* Sc3AlN [Pm-3m]: anisotropic Eliashberg theory in r2SCAN superconducting temperature by anisotropic Eliashberg theory in r2SCAN, with any correction for spin-orbit coupling 0.0 K